Task: estimate the DFT (r2SCAN) result for HfPd2Cu (P4/mmm).
Answer: σ_abs/V for a small spherical nanoparticle in water at λ = 400–700 nm 14 μm²/μm³ and σ_abs/V for a small spherical nanoparticle in water at λ = 700–1350 nm 7.2 μm²/μm³